First-principles data

* cubic PdCu₃(111)/rhombohedral LiRhO₂(0001) stack: r2SCAN+rVV10 shortest distance across 2.47 Å, interface dipole 2.22 eV
* P4/mbm Ta3B2(100) on Cmc21 Ag2GeS3(110): r2SCAN+rVV10 shortest distance across 1.90 Å, interface dipole -0.74 eV
* hexagonal NiAs(101̄0)/rhombohedral Cs₂O(0001) stack: r2SCAN+rVV10 shortest distance across 3.58 Å, interface dipole 3.47 eV
* tetragonal Ba₂Nb₅O₉(001)/cubic C(110) stack, coincidence cell 3: r2SCAN+rVV10 shortest distance across 2.14 Å
* fcc Cu(100)/high-temperature BaSiO₃(001) stack: r2SCAN+rVV10 shortest distance across 2.09 Å, interface dipole 2.21 eV
* tetragonal TaTe₄(100)/cubic C(111) stack: r2SCAN+rVV10 shortest distance across 2.20 Å
* hexagonal VB₂(101̄2)/triclinic In₄Sn₃O₁₂(001) stack: r2SCAN+rVV10 shortest distance across 1.81 Å, interface dipole -1.05 eV
* tetragonal AlInAs₂(100) [zincblende (110)]/cubic Y₃Al₅O₁₂(110) stack, coincidence cell 2: r2SCAN+rVV10 shortest distance across 1.71 Å
* Mn5Si3-type Ti₅Si₃(101̄0)/hexagonal MgTe(112̄0) stack: r2SCAN+rVV10 shortest distance across 2.61 Å, interface dipole -0.59 eV
* Cmcm HfGe2(010) on Pm-3m PbTiO3(110): r2SCAN+rVV10 shortest distance across 1.93 Å, interface dipole 0.35 eV
* B2 ThTe(111)/hexagonal CaIn₂P₂(0001) stack: r2SCAN+rVV10 shortest distance across 3.02 Å, interface dipole -1.51 eV
* cubic Ti₂C(110)/B1 NaH(100) stack: r2SCAN+rVV10 shortest distance across 1.87 Å, interface dipole 1.53 eV
* MgCu2-type YPt₂(110)/chalcopyrite AgAlTe₂(110) stack: r2SCAN+rVV10 shortest distance across 2.38 Å, interface dipole -0.178 eV
* cubic RuAl(110)/monoclinic SrAl₄O₇(001) stack: r2SCAN+rVV10 shortest distance across 1.83 Å, interface dipole 0.485 eV
* hexagonal Sr(0001)/hexagonal MoSe₂(0001) stack: r2SCAN+rVV10 shortest distance across 2.98 Å, interface dipole -1.73 eV
* R-3m Pt3Te4(0001) on Pnma YAlO3(110): r2SCAN+rVV10 shortest distance across 2.94 Å, interface dipole 0.07 eV